With N12, we obtain for Sc2HgSe2Te2 [C2] a unit cell volume (14 atoms) of 460.8 Å³.
Calculations on Sn6Cu2Pd3Co [P-3m1] with DFT-r2SCAN yield a unit-cell volume (12 atoms) of 228.1 Å³.
Calculations on Ni3Co3Cu2 [P4mm] with DFT-PBEsol yield a unit cell volume of 84.99 Å³ and a number of atoms in the cell of 8.
With r2SCAN0, we obtain for LuN [Fm-3m] a unit cell volume of 106.9 Å³ and a number of formula units Z of 4.